When a missing strontium atom in SrIn2O4 (strontium indium oxide) [Pnma, orthorhombic] (in the growth that favours it most) is calculated with r2SCAN with HSE06 band edges (remark: further charges may be stable), the formation energy (EF = Eg/2) is 1.97 eV.
We ran r2SCAN with HSE06 band edges on a substitutional arsenic impurity at the selenium site in BiRuSe (bismuth ruthenium selenide) [P21/c, monoclinic] (in the growth that favours it most) and found that its formation energy (EF = Eg/2) is 0.30 eV.
We ran r2SCAN with HSE06 band edges on a substitutional bromine impurity at the selenium site in fischesserite (Ag3AuSe2) (in the growth that favours it most) and found that its formation energy (EF = Eg/2) is 0.91 eV.
When a copper interstitial defect in PdSeO3 [C2/m, monoclinic] (in equilibrium with the phases into which the crystal would decompose) is calculated with r2SCAN+rVV10 with HSE06 band edges (remark: further charges may be stable), the formation energy (EF = Eg/2) is 1.81 eV.